Simulation summary

Within r²SCAN+rVV10, the (101) face of PH4Br [No. 129] is found to have a surface energy γ of 0.34 J m⁻².

Within r2SCAN meta-GGA, PtNiFeTi [No. 47] is found to have a ⟨q_Bader⟩(Ti) of 1.46 e, a ⟨q_Bader⟩(Fe) of 0.17 e, a ⟨q_Bader⟩(Ni) of -0.30 e and a ⟨q_Bader⟩(Pt) of -1.34 e.

Within HSE06 hybrid DFT, an arsenic self-interstitial in Zn2CaAs2 [No. 164] (remark: further charges may be stable) is found to have a trap level E_t − E_v (+/2+) of 0.06 eV, a trap depth E_c − E_t (+/2+) of 1.22 eV, a trap level E_t − E_v (-/+) of 0.28 eV and a trap depth E_c − E_t (-/+) of 1.00 eV.

Mg4RhAg3 [P4/mmm] was studied in r2SCAN meta-GGA, where its Rh 4d partial density of states at the Fermi level per eV per Rh atom equals 0.31 and its Ag 4d partial density of states at the Fermi level per eV per Ag atom equals 0.025.

Within PBEsol+DMFT, half-Heusler NiZnSb is found to have a maximum PM-phase persistent d-shell moment of 0.038 μB, a highest instantaneous on-site magnetic moment of the d electrons of 0.920 μB and a quasiparticle mass enhancement of 1.124.

Within r²SCAN+U, cryolite-type NiNa3F6 is found to have a stiffness matrix element C44 of 28.7 GPa, a stiffness matrix element C55 of 21.3 GPa, a stiffness matrix element C66 of 30.3 GPa, a stiffness matrix element C15 of -1.6 GPa, a stiffness matrix element C25 of -5.2 GPa and a stiffness matrix element C35 of 10.0 GPa.

Within r2SCAN meta-GGA, Ag6N2O6SeS [No. 146] is found to have a ΔE_f of -0.27 eV atom⁻¹.

Within r2SCAN meta-GGA, the (11-23) face of β-LaSc3B4O12 (terminated by O over 2 O and B, from the bulk band edges) is found to have an E_vac − E_VBM of 6.49 eV.